First-principles data

SmMg3N3 (samarium magnesium nitride) (R3m, #160); r2SCAN; volume of the unit cell (hexagonal axes, Z = 3): 286.2 Å³
CuHgInTe3 (copper mercury indium telluride) (Cm, #8); r²SCAN+rVV10; cell volume: 377.5 Å³; number of atoms in the cell: 12; volume per atom: 31.46 Å³
ordered Cd0.25Zn0.75S0.75Te0.25 (Cm, #8); r²SCANh; cell volume V (16 atoms): 368.6 Å³
Ba1 Ga2 Ge1 Se6 (P1, #1); r²SCAN+rVV10; unit cell volume (10 atoms): 265.3 Å³